## rhombohedral Ca₃La₂ (R3̄m)
r2SCAN results
cohesive energy (E_coh): 2.82 eV atom⁻¹
calculated density: 3.17 g/cc